Calculated properties

According to r²SCAN, Ga₂Ni₇Ge₂ [P6̄m2] has an average Bader charge of Ni of -0.17 e, an average Bader charge of Ga of 0.41 e and an average Bader charge of Ge of 0.18 e.
At the r²SCAN level, cubic perovskite barium tin oxide shows an average Bader charge of Ba of 1.58 e, an average Bader charge of Sn of 2.59 e and an average Bader charge of O of -1.39 e.
According to r²SCAN, MgPtTaO6 [P42nm] has an average Bader charge of Mg of 1.77 e, an average Bader charge of Pt of 1.90 e, an average Bader charge of Ta of 3.03 e and an average Bader charge of O of -1.12 e.
At the r²SCAN level, InRu₂La₈ [C2/m] shows an average Bader charge of La of 0.73 e, an average Bader charge of Ru of -2.00 e and an average Bader charge of In of -1.81 e.
At the r²SCAN level, ZrCrCuSe₄ [Imma] shows an average Bader charge of Cu of 0.49 e, an average Bader charge of Cr of 1.27 e, an average Bader charge of Zr of 2.04 e and an average Bader charge of Se of -0.95 e.
According to r²SCAN, PtPdY [Cmcm] has an average Bader charge of Y of 1.79 e, an average Bader charge of Pd of -0.81 e and an average Bader charge of Pt of -0.97 e.
At the r2SCAN+rVV10 level, AmCuBaSe₃ [Cmcm] shows an average Bader charge of Ba of 1.45 e, an average Bader charge of Cu of 0.32 e, an average Bader charge of Am of 1.59 e and an average Bader charge of Se of -1.12 e.
At the r²SCAN level, Sn₂La₅Si [Pbam] shows an average Bader charge of La of 1.20 e, an average Bader charge of Sn of -1.97 e and an average Bader charge of Si of -2.05 e.
At the r2SCAN+U level, manganese(II) orthovanadate (Mn₃V₂O₈) [Cmce] shows an average Bader charge of Mn of 1.61 e, an average Bader charge of V of 2.27 e and an average Bader charge of O of -1.17 e.
According to r²SCAN, TcSr₃O₆ [P2₁/c] has an average Bader charge of Sr of 1.61 e, an average Bader charge of Tc of 2.57 e and an average Bader charge of O of -1.23 e.
At the r²SCAN level, VTiLa₂S₆ [P2₁/c] shows an average Bader charge of La of 1.95 e, an average Bader charge of Ti of 1.86 e, an average Bader charge of V of 1.39 e and an average Bader charge of S of -1.19 e.
According to r²SCAN, GaSnO₄B [Pnma] has an average Bader charge of Ga of 2.03 e, an average Bader charge of Sn of 1.43 e, an average Bader charge of B of 2.41 e and an average Bader charge of O of -1.47 e.
At the r2SCAN+rVV10 level, C5H6N3NaO7 [P21/m] shows an average Bader charge of Na of 0.90 e, an average Bader charge of C of 0.55 e, an average Bader charge of O of -0.83 e, an average Bader charge of N of -0.23 e and an average Bader charge of H of 0.47 e.
At the r2SCAN+U level, NpPaO₄ [R3̄m] shows an average Bader charge of Pa of 2.95 e, an average Bader charge of Np of 2.23 e and an average Bader charge of O of -1.29 e.
At the r²SCAN level, WBi₆O₁₂ [R3̄] shows an average Bader charge of Bi of 1.96 e, an average Bader charge of W of 3.14 e and an average Bader charge of O of -1.24 e.
At the r²SCAN level, neodymium oxyselenide (Nd₂O₂Se) [P3̄m1] shows an average Bader charge of Nd of 2.09 e, an average Bader charge of O of -1.41 e and an average Bader charge of Se of -1.35 e.
At the r²SCAN level, AlAuNb [I4mm] shows an average Bader charge of Nb of 0.48 e, an average Bader charge of Au of -1.52 e and an average Bader charge of Al of 1.04 e.
According to r2SCAN+rVV10, C₁₀H₁₄N₂O₆S₂ [P2₁/c] has an average Bader charge of C of -0.05 e, an average Bader charge of H of 0.33 e, an average Bader charge of O of -1.41 e, an average Bader charge of N of -1.21 e and an average Bader charge of S of 3.39 e.
At the r2SCAN+rVV10 level, Rb2MgSiS4 [Fddd] shows an average Bader charge of Rb of 0.85 e, an average Bader charge of Mg of 1.66 e, an average Bader charge of Si of 2.67 e and an average Bader charge of S of -1.51 e.
At the r²SCAN level, Sc₂H₄S [R3̄m] shows an average Bader charge of Sc of 1.81 e, an average Bader charge of H of -0.59 e and an average Bader charge of S of -1.25 e.
At the r²SCAN level, TcY₃O₇ [C222₁] shows an average Bader charge of Y of 2.25 e, an average Bader charge of Tc of 2.38 e and an average Bader charge of O of -1.30 e.
At the r2SCAN+rVV10 level, C₁₇H₁₃F₃N₂O₃S [P1̄] shows an average Bader charge of C of 0.22 e, an average Bader charge of O of -1.40 e, an average Bader charge of N of -1.27 e, an average Bader charge of S of 3.52 e and an average Bader charge of F of -0.68 e.
At the r²SCAN level, Au2SbTe [R3m] shows an average Bader charge of Au of -0.30 e, an average Bader charge of Sb of 0.58 e and an average Bader charge of Te of 0.01 e.
According to r²SCAN, Pd₃S₂ [C2/c] has an average Bader charge of Pd of 0.26 e and an average Bader charge of S of -0.39 e.
At the r²SCAN level, Rh₂BaSi [Pmmn] shows an average Bader charge of Ba of 1.13 e, an average Bader charge of Rh of -0.86 e and an average Bader charge of Si of 0.58 e.
According to r²SCAN, Al₄Zn₃AuCa₂ [P4̄m2] has an average Bader charge of Ca of 1.38 e, an average Bader charge of Au of -2.15 e, an average Bader charge of Zn of -1.37 e and an average Bader charge of Al of 0.88 e.
According to r2SCAN+U, Mn₂Cs₃O₄ [P2₁/c] has an average Bader charge of Cs of 0.81 e, an average Bader charge of Mn of 1.48 e and an average Bader charge of O of -1.35 e.
According to r²SCAN, AlMo₆Ti₂ [C2/m] has an average Bader charge of Ti of 1.17 e, an average Bader charge of Mo of -0.49 e and an average Bader charge of Al of 0.60 e.
According to r²SCAN, Pb₂TeO₅ [C2/c] has an average Bader charge of Pb of 1.43 e, an average Bader charge of Te of 3.38 e and an average Bader charge of O of -1.25 e.
According to r²SCAN, CrMg₂N₃ [Cmc2₁] has an average Bader charge of Mg of 1.71 e, an average Bader charge of Cr of 1.79 e and an average Bader charge of N of -1.74 e.
According to r²SCAN, Mg3ZnAl [C2/m] has an average Bader charge of Mg of 1.37 e, an average Bader charge of Zn of -2.07 e and an average Bader charge of Al of -2.04 e.
At the r²SCAN level, GaPr [Cmcm] shows an average Bader charge of Pr of 1.29 e and an average Bader charge of Ga of -1.29 e.